When the CuZn(110)/VSi-ended V3Si(001) (A15 type) interface is calculated with r2SCAN+rVV10, the work of interfacial separation per unit area is 3.32 J/m2, the work of adhesion (lesser of the work of separation and twice the metal surface energy) is 3.23 J/m2, the contact angle is 0 degrees and the interfacial distance is 2.08 Å.
When Cu6MgOF11 (P1) is calculated with HSE, the calculated energy gap for one spin direction is 3.78 eV.
When stillwellite-type LaSiBO5 (P31, No. 144) (at a temperature of 600 K) is calculated with r²SCAN, the phonon frequency at 50% of cumulative κ_lat (grain size 100 nm) is 74 cm-1 and the phonon frequency at 90% of cumulative κ_lat (grain size 100 nm) is 628 cm-1.
When Lu on Hf's site next to Lu on Hf's site in monoclinic HfO2 (P21/c) is calculated with HSE (remark: the host may rearrange around Lu_Hf–Lu_Hf(0)), the association energy for neutral defects (energy released on pairing) is 1.15 eV.
We ran r²SCAN on Ti3GaC (Cmcm, No. 63) and found that its shear modulus μ is 115 GPa, its Young's modulus is 277 GPa, its Poisson's ratio ν is 0.21, its theoretical density is 5.33 g/cc, its bulk modulus (K) is 155 GPa and its Ranganathan–Ostoja-Starzewski anisotropy index is 0.15.
We ran r2SCAN and HSE06 on barium superoxide (P21/c, No. 14) and found that its clamped-ion dielectric permittivity ε(∞) is 2.61, its ε_ion is 5.09, its refractive index (RI) is 1.62, its Δn is 0.173, its below-gap reflectance is 0.055 and its electronic polarisability is 7.08 Å³ per formula unit.
When holes in SrPtGe (P213, No. 198) is calculated with HSE06 + spin-orbit coupling, the thermopower at 600 K for a doping level of 1e+18 cm⁻³ is 13 uV/K, the thermopower at 600 K for a doping level of 1e+19 cm⁻³ is 13 uV/K, the thermopower at 600 K for a doping level of 1e+20 cm⁻³ is 13 uV/K and the thermopower at 600 K for a doping level of 1e+21 cm⁻³ is 14 uV/K.
When H3SeBr (R3m) is calculated with HSE06+BSE, the E_B of the lowest-lying direct exciton is 0.645 eV, the optical gap (lowest bright exciton) is 4.764 eV and the n at 589 nm including e–h interaction is 2.282.
When the C_O defect in Na3AgO2 (Ibam, No. 72) is calculated with r2SCAN with HSE06 band edges, the ZPL (e⁻ capture at q = +1) is 1.25 eV, the reorganisation energy λ for electron capture by a centre of charge +1 is 0.60 eV, the mean phonon energy ħω for electron capture at q = +1 is 101 meV, the lower bound on the Huang–Rhys factor S for electron capture in charge state +1 is 5.9, the classical energy barrier to non-radiative electron capture by the defect in charge state +1 is 0.18 eV and the peak emission energy E_em for electron capture at charge +1 (if radiative) is 0.66 eV.
When the In_Cd defect in Cu2CdGeSe2S2 (Fmm2, No. 42) is calculated with r2SCAN with HSE06 band edges, the (+/0) charge transition level above the VBM is 1.21 eV and the donor ionization energy (+/0) is 0.01 eV.
We ran the study of doping limits (r2SCAN, against HSE06's band edges) on spinel cadmium aluminum oxide and found that its E_CBM − E_pin for n-type doping is 0.94 eV and its p-type pinning level E_pin − E_VBM is 2.49 eV.
We ran r²SCAN on an Y3Au4Ga7(100) slab (C2/m, No. 12) and found that its surface energy σ is 1.1 J/m2.
When Ba2ScO3F (I4mm) is calculated with HSE, the clamped-ion dielectric permittivity ε(∞) is 3.48, the refractive index (RI) is 1.87, the Δn is 0.034, the below-gap reflectance is 0.091 and the electronic polarisability is 12.6 Å³ per formula unit.
When a rhombohedral antimony(III) iodide(10-14) slab (R-3, No. 148) (top layer half a plane of I, then SbI2, from the bulk band edges) is calculated with r2SCAN+rVV10, the surface electron affinity χ is 3.9 eV.
When P63/mcm Zr5Al3C(10-10) on Pm-3m SrTiO3(100) is calculated with r2SCAN+rVV10 with HSE06 band edges (remark: this method failed a lab check: a barrier's change between two metals on one substrate), the φ_Bn is 0.148 eV and the φ_Bp is 3.19 eV.
When rutile-type PdF2 (P42/mnm) is calculated with r²SCAN, the mean atomic spin moment of palladium including its induced spin density is 2 Bohr magnetons.
When BaGa2Sn4 (Cmmm, No. 65) is calculated with r²SCAN, the Ga–Ga nearest-neighbor distance is 2.61 Å, the shortest Ga–Sn distance is 2.92 Å, the Sn–Sn nearest-neighbor distance is 3.00 Å and the shortest Ba–Sn distance is 3.55 Å.
When a Rb2TlBr3(001) slab (Immm, No. 71) (7.2 Å thick) is calculated with r²SCAN, the surface electron affinity χ is 1.0 eV.
We ran r²SCAN on ordered MgSn0.5Ge0.5N2 (Pmn21, No. 31) and found that its Bader volume averaged over Mg sites is 5.3 Å³, its Bader volume averaged over Sn sites is 14.0 Å³, its Bader volume averaged over Ge sites is 9.0 Å³ and its Bader volume averaged over N sites is 17.1 Å³.
We ran r²SCAN on Pr2Ni2In (P4/mbm) and found that its electronic density of states at the Fermi level N(E_F) is 0.65 per eV per atom.
We ran r²SCAN on ScHfPd2 (P4/mmm, No. 123) and found that its compression modulus is 141 GPa.
We ran HSE on the Sb_Si defect in amorphous HfSiO4 (site average) (remark: this method missed its lab check; a learned potential made the glass) and found that its unrelaxed charge transition level from E_VBM, +1 → 0 in the +1 geometry is 5.09 eV, its energy separation from the vertical +1 → 0 level up to the conduction band edge is 0.85 eV, its unrelaxed charge transition level from E_VBM, 0 → +1 in the 0 geometry is 0.57 eV, its energy separation from the vertical 0 → +1 level up to the conduction band edge is 5.38 eV, its unrelaxed charge transition level from E_VBM, 0 → -1 in the 0 geometry is 3.83 eV and its energy separation from the vertical 0 → -1 level up to the conduction band edge is 2.11 eV.
When CsMnO2 (Pbca) is calculated with r2SCAN+U, the theoretical density is 4.80 g/cc, the energy relative to competing phases is 119 meV per atom and the total DOS at the Fermi energy is 0.27 per eV per atom.
We ran r²SCAN on In2Ga3Bi (C2/m, No. 12) and found that its electronic density of states at the Fermi level N(E_F) is 0.38 per eV per atom.